When Sr6Ga2RuO12 (C2/m) is calculated with DFT (r2SCAN), the pressure derivative of the band gap is -2.4 meV/GPa, the computed band gap volume deformation potential is 0.30 eV, the slope of ln(magnetic moment) vs. ln(volume) is 0.29 and the hydrostatic bulk modulus is 123 GPa.